{"formula": "Fe4Co3Ni", "sg": "P4/mmm", "case": "(211) surface", "xc": "r2SCAN", "surface formation energy [J m⁻²]": 2.66}
{"formula": "LiNb₁₃O₃₃(0 0 1) surface", "sg": "C2/m", "case": "terminated by a half-occupied layer of LiO₂, with Nb beneath", "xc": "r2SCAN", "surface formation energy [J m⁻²]": 0.93}
{"formula": "Cd₂InAsS₂(1 3 2) surface", "sg": "Pmn2₁", "xc": "r2SCAN", "surface formation energy [J m⁻²]": 0.49}
{"formula": "Na₂Ga₄O₇(10-10) surface", "sg": "P-31m", "xc": "r2SCAN+rVV10", "surface formation energy [J m⁻²]": 1.15}
{"formula": "Au2TlBi2", "sg": "P4/nmm", "case": "(102) surface", "xc": "r2SCAN+rVV10", "surface formation energy [J m⁻²]": 0.48}
{"formula": "Cu₂AuAsTe₄(1 1 4) surface", "sg": "I-42m", "xc": "r2SCAN+rVV10", "surface formation energy [J m⁻²]": 0.44}
{"formula": "Fe₇CoN₂(1 0 0) surface", "sg": "Fm-3m", "xc": "r2SCAN", "surface formation energy [J m⁻²]": 1.80}
{"formula": "LaPdPb", "sg": "P-62m", "case": "(10-10) surface, 13.4 Å film", "xc": "r2SCAN+rVV10", "surface formation energy [J m⁻²]": 1.24}